Q: What does PBEsol on HSE06 bands + SOC give for tetragonal ScInN$_{2}$ (P$\bar{4}$m2)?
A: The hole mobility at 300 K (in the basal plane) is 40.63 cm²/(V s), the hole mobility at 300 K (along c) is 50.05 cm²/(V s), the hole mobility at 300 K (in the strained plane, on average) is 40.63 cm²/(V s) and the hole mobility at 300 K (normal to the strained plane) is 50.05 cm²/(V s).